Simulation summary

| Compound | Symmetry | System | Functional | Remark | Result |
|---|---|---|---|---|---|
| stannite Cu2HgGeS4 | I-42m | Cu vacancy defect | HSE06 | - | E(0/−1) - E_VBM 0.04 eV; E_CBM - E(0/−1) 1.05 eV |
| CsPbInCl6 | P312 | -0.75% isotropic strain within the (0001) plane | MACE-MPA-0 (machine-learned potential) | - | strain energy 0.373 meV/atom; mean in-plane normal stress in the tension-positive convention -0.199 GPa |
| BaGa2Se4 | Cccm | +2.25% equibiaxial strain in (010), other strain components zero | LDA | - | hole effective mass (harmonic mean over directions) 0.564 m_0 |
| Ir2Zn3Sn2 | P63/mmc | - | r2SCAN | - | mean Ir Bader volume 22.7 Å³; mean Zn Bader volume 13.0 Å³; mean Sn Bader volume 19.6 Å³ |
| ZnMg3SeTe3 | Pmm2 | - | PBEsol | without LO-TO splitting | ω_max(Γ) 282 cm^-1 |
| NaMgHSe | R-3m | - | r2SCAN | - | distance to the convex hull 29 meV/atom; cohesive energy 2.84 eV per atom; theoretical density 2.56 g/cm³ |
| Bi3S4 | R-3m | -0.8% isotropic strain within the (0001) plane | LDA | - | theoretical bandgap 0.00 eV |
| TaNbInC | P-6m2 | - | r2SCAN | - | Fermi-level density of states 0.40 per eV per atom |